Computed values

Sr3CaI8 in R-3m was studied in r2SCAN+rVV10, where its exfoliation energy equals 9.3 meV/Å², its exfoliation energy equals 59 meV/atom, its layer ionisation energy equals 7.16 eV and its layer electron affinity equals 2.66 eV.
Ge2Sb2Se5 in P-3m1 was studied in r2SCAN+rVV10, where its exfoliation energy equals 19.6 meV/Å², its exfoliation energy equals 30 meV/atom and its layer ionisation energy equals 5.30 eV.
Within r2SCAN+rVV10, Sr2LaN2 in R-3m is found to have an exfoliation energy of 65.3 meV/Å², an exfoliation energy of 161 meV/atom, an exfoliation energy from a better stacking of 65.8 meV/Å², a layer states at Fermi level of 0.44 per eV per atom and a layer work function of 3.63 eV.
Within r2SCAN+rVV10, Bi1 Br1 Se1 in P6_3mc, No. 186 is found to have an exfoliation energy of 14.6 meV/Å², an exfoliation energy of 72 meV/atom and a layer step in vacuum level of 0.35 eV.